Computed values

monoclinic InNbO4, external pressure of 4 GPa by GGA-PBEsol -> lowest zone-centre optic mode frequency (negative when imaginary) 117.2 1/cm